At the HSE06, on the structure from r2SCAN, of the electrons alone, at long wavelengths level, AlGeF5 (#19) shows an optical birefringence from the HSE06 hybrid functional of 0.030 and a HSE06 refractive index of 1.522.